Simulation summary

Compound & Case & Method & ΔE$_{RPA}$ (rock salt − this phase) [meV/atom] \\
\hline
zincblende MgSe & type: rock salt & the RPA on a second structure type (on r2SCAN's orbitals) & -11 \\